DFT results

Compound & Symmetry & Functional & Unit cell volume (Z = 4) [Å³] \\
\hline
C6H10AuCl & P4_1 & r2SCAN+rVV10 & 751.0 \\